Simulation summary

compound & symmetry & system & theory & result \\
\hline
Ca5Si2As2 & Cmce, No. 64 & - & r2SCAN+rVV10 & net magnetization 0.00 μ_B/atom \\
Ba2NiF6(0001) slab & P-3m1, No. 164 & d_slab = 9.0 Å & SOGGA & largest local spin magnetic moment μ_spin 1.641 μ_B \\
C17H9Cl2NO3Pb & P-1, No. 2 & - & r2SCAN+rVV10 & number of 2p electrons per nitrogen atom in filled states 3.5; band center ε_2p − E_VBM of occupied N states -4.50 eV; number of 1s electrons per hydrogen atom in filled states 0.7; band center ε_1s − E_VBM of occupied H states -5.93 eV; number of 6s electrons per lead atom in filled states 1.9; band center ε_6s − E_VBM of occupied Pb states -5.64 eV \\
MnFe3Te4 & Cm, No. 8 & - & r2SCAN & bulk modulus K 27 GPa \\
CaB2C2 & I4/mcm & - & r2SCAN+rVV10 & formation enthalpy -0.44 eV per atom \\
BiVO2(SeO3)2 & P2_1/c, No. 14 & - & HSE06+D3 & theoretical energy gap 3.61 eV \\
MgV2Pd8 & C2/m, No. 12 & - & r2SCAN & Fermi-level density of states 0.76 per eV per atom \\
Zr2CN & I4_1/amd, No. 141 & lattice fixed to that of Ti2CN & HISS & density of states N(E) averaged over approximately EF ± 0.2 eV 0.146 states/eV per atom \\
NaCl-type GaTe & - & -3% [111] uniaxial strain, lateral dimensions fixed & r2SCAN & density of states N(E) averaged over approximately EF ± 0.2 eV 0.380 states/eV per atom; average Fermi velocity 11.72 10⁵ m/s; strain energy per atom 5.697 meV atom⁻¹; tension-positive uniaxial stress -2.624 GPa \\
Na2BaPbCl6 & R3, No. 146 & - & r2SCAN+rVV10 & Na–Cl nearest-neighbor distance 2.70 Å; Pb–Cl nearest-neighbor distance 2.89 Å; Ba–Cl nearest-neighbor distance 3.04 Å \\
MgAuSb & I-4c2, No. 120 & - & r2SCAN+rVV10 & ρ 8.71 g/cm^3; decomposition energy (negative if stable) 119 meV atom⁻¹; cohesive energy Ec 3.15 eV per atom; DOS at the Fermi level 0.04 per eV per atom \\
C9H16O & P31 & - & r2SCAN+rVV10 & avg. Bader charge (C) 0.06 e; avg. Bader charge (H) 0.04 e; avg. Bader charge (O) -1.20 e \\